When InFeNb6 (No. 200) is calculated with r²SCAN, the Curie-Weiss temperature θCW is -435 K, the bandwidth of spin-wave excitations is 75 meV and the maximum spin-wave velocity is 34 km s⁻¹.
When RuCo3La4O12 (No. 2) is calculated with r2SCAN+U (remark: Some of its fitted couplings may be false, so none of these values can be relied on), the Curie-Weiss temperature θCW is 102 K.
We ran r²SCAN on BaFeIrAs2 (I-4m2) and found that its Curie-Weiss temperature θCW is -761 K.
When Ge2WF8 (No. 2) is calculated with r2SCAN+U+rVV10, the Curie-Weiss temperature θCW is -1.6 K.
When ReFeNa2O6 (No. 148) is calculated with r²SCAN, the Curie-Weiss temperature θCW is -296 K.
We ran r²SCAN on Fe2Cs6O5 (No. 12) and found that its Curie-Weiss temperature θCW is -375 K.
We ran r2SCAN+U on V2CrBaO8 (No. 164) and found that its Curie-Weiss temperature θCW is -22 K.
When CuZnSe2O6 (No. 14) is calculated with r2SCAN+U, the Curie-Weiss temperature θCW is 9.0 K.
We ran r²SCAN on AuV3C (No. 221) and found that its Curie-Weiss temperature θCW is -217 K.
When VMg2K3F9 (No. 164) is calculated with r2SCAN+U, the Curie-Weiss temperature θCW is -0.45 K.
We ran r2SCAN+U on ordered Ba0.75Sr0.25CoO3 (No. 25) and found that its Curie-Weiss temperature θCW is 153 K.
We ran r2SCAN+U on FeLiRb2F6 (No. 225) and found that its Curie-Weiss temperature θCW is -6.5 K.
When Au2MnMgO6 (No. 15) is calculated with r2SCAN+U, the Curie-Weiss temperature θCW is -21 K.
When GdCs3P2S8 (No. 4) is calculated with r2SCAN+rVV10, the Curie-Weiss temperature θCW is -0.50 K.
We ran r²SCAN on PtFrTeO6 (No. 149) and found that its Curie-Weiss temperature θCW is 23 K.
When PdCdCuO4 (No. 74) is calculated with r2SCAN+U, the Curie-Weiss temperature θCW is -2.4 K.
When Fe2MgP2 (No. 139) is calculated with r²SCAN (remark: The state that began with all its spins parallel has lost its moments, and lies 7.9 meV per spin above this order in r2SCAN, which is far less than parallel spins do in the model. So its spins don't follow the model, and none of these values can be relied on), the Curie-Weiss temperature θCW is -379 K.
When Co3O2F4 (P21) is calculated with r2SCAN+U, the Curie-Weiss temperature θCW is -718 K.
We ran r2SCAN+U+rVV10 on MnNiI4 (No. 166) and found that its Curie-Weiss temperature θCW is 1.2 K.
We ran r²SCAN on IrAlBiO6 (No. 163) and found that its Curie-Weiss temperature θCW is -514 K.
When RuCsH2Cl8 (No. 12) is calculated with r2SCAN+rVV10, the Curie-Weiss temperature θCW is -109 K.
We ran r2SCAN+rVV10 on GeVSe3 (No. 2) and found that its Curie-Weiss temperature θCW is -98 K.
We ran r2SCAN+U on ScMnF7 (No. 4) and found that its Curie-Weiss temperature θCW is -3.3 K.
We ran r2SCAN+U on ZnCrP2O7 (P-1) and found that its Curie-Weiss temperature θCW is 0.57 K.